Computed values

formula & symmetry & theory & electron effective mass m* [m0] \\
\hline
AlSiCN & P3m1 & r2SCAN & 0.46 \\